Calculated properties

NiGa2GeO6 [C2/c, #15] by r2SCAN+U (remark: without LO-TO splitting) => highest zone-center phonon 796 cm⁻¹
MgPbSnSe3 [P3m1, #156] by MACE-MPA-0 (machine-learned potential) (remark: without LO-TO splitting) => highest zone-center phonon 237 cm⁻¹
TiVB6 [Cm, #8] by HSE06 (remark: without LO-TO splitting) => highest zone-center phonon 877 cm⁻¹
Mg2RuH6 [Fm-3m, #225] by r²SCAN (remark: has imaginary modes; without LO-TO splitting) => highest zone-center phonon 2048 cm⁻¹
Ta2W2Ru [C2/m, #12] by PBEsol (remark: without LO-TO splitting) => highest zone-center phonon 202 cm⁻¹
RbCdAs [P4/nmm] by PET-MAD-S 1.6 (machine-learned potential) (remark: without LO-TO splitting) => highest zone-center phonon 169 cm⁻¹
Ru2GaGe [Fm-3m, #225] by PET-OMat-S (machine-learned potential) (remark: without LO-TO splitting) => highest zone-center phonon 209 cm⁻¹
ZnBeTe2 [Pmn21, #31] by r2SCAN+rVV10 (remark: without LO-TO splitting) => highest zone-center phonon 456 cm⁻¹